Formula & Symmetry & Case & Method & net spin moment [μB/atom] \\
\hline
GaIr₂Y₅ & I4/mcm, no. 140 & - & r2SCAN & 0.06 \\
BiGdO₄ & P2₁/c, no. 14 & (001) surface, t_film = 7.7 Å & HSE06 & 1.17 \\
Cr₂NiO₇ & P2₁, no. 4 & - & r2SCAN+U & 0.00 \\
Cu₂Ba₂Te₄O₁₁Br₂ & P1̄, no. 2 & - & r2SCAN & 0.00 \\
TaCo4Cu & F-43m & - & SCAN & 0.92 \\
CsIn3Ga2O8 & R-3m & - & r2SCAN & 0.00 \\
IrFe₄Ti & F4̄3m, no. 216 & +2.4% [001] uniaxial strain, lateral dimensions fixed & PBEsol & 1.18 \\
alpha-NaN₃ & - & - & r2SCAN+rVV10 & 0.00 \\